Calculated properties

With r2SCAN, we obtain for CuSn with Fe on 2 of 10 Cu sites a volumetric change from elements to compound of -4.73 %, a heat of formation (ΔH_form) of -0.00883 eV/atom and an energy with respect to the most stable combination of other phases of 0.032 eV/atom.

With r2SCAN, we obtain for Sr3Zn2Al7 (space group R-3m) an energy above hull (E_hull) of 35 meV/atom, an E_coh per atom of 3.07 eV atom⁻¹, a DOS at the Fermi level of 0.36 per eV per atom, a γ_bare of 10.2 mJ/(mol K²) and a calculated density of 3.76 g/cm3.

Calculations on tetragonal Ga2Ni4Sr(101) surface (space group I4/mcm) (7.9 Å film) with PBEsol+DMFT yield an electronic heat capacity coefficient of 15.694 mJ/(mol K²).

With a learned potential, harmonic, at constant volume, without any electrons' part, on a structure that the potential relaxed and DFT didn't, we obtain for cubic PdLi2H6 (space group Fm-3m) (element: Li) a harmonic heat capacity at 298 K by a learned potential of 115.2 J/(mol K).

With r2SCAN, we obtain for tetragonal Au2Mg2Sb (space group P4/mbm) an energy above hull (E_hull) of 111 meV/atom, an E_coh per atom of 2.98 eV atom⁻¹, a DOS at the Fermi level of 0.32 per eV per atom, a γ_bare of 3.75 mJ/(mol K²), a calculated density of 9.49 g/cm3 and a formation enthalpy with spin-orbit coupling of -0.430 eV atom⁻¹.

With a learned potential, harmonic, on a structure that the potential relaxed and DFT didn't, we obtain for hexagonal Ni3KGe2 (space group P63/mmc) a first phononic band gap edge ratio from a machine-learned interatomic potential (upper/lower, 1 when there is no gap) of 1.04, a zero-point energy from a machine-learned potential of 30.5 meV/atom and a MLIP vibrational entropy S_vib at 298 K of 209.4 J/(mol K).

With r2SCAN, we obtain for monoclinic ZnSr2SbO6 (space group P21/c) an energy above hull (E_hull) of 66 meV/atom, an E_coh per atom of 4.63 eV atom⁻¹, a DOS at the Fermi level of 0.53 per eV per atom, a γ_bare of 12.6 mJ/(mol K²), a calculated density of 5.99 g/cm3 and a formation enthalpy with spin-orbit coupling of -2.165 eV atom⁻¹.

With r2SCAN, we obtain for orthorhombic Co2Zr3Ge3 (space group Cmcm) an energy above hull (E_hull) of 26 meV/atom, an E_coh per atom of 5.47 eV atom⁻¹, a DOS at the Fermi level of 0.58 per eV per atom, a γ_bare of 10.88 mJ/(mol K²) and a calculated density of 7.71 g/cm3.